Calculated properties

* Hf<sub>3</sub>C<sub>2</sub>N in I4/mmm, tetragonal: DFT-PBEsol conventional cell volume 143.6 Å³, number of formula units Z 2, volume per atom 11.97 Å³